Within r²SCAN, ZnTaNbO6 (P21212) is found to have a distance to the convex hull of 0.0 meV/atom, an E_coh per atom of 6.38 eV atom⁻¹, a crystallographic density Dx of 7.06 g/cc and a formation energy per atom including spin-orbit coupling of -2.720 eV atom⁻¹.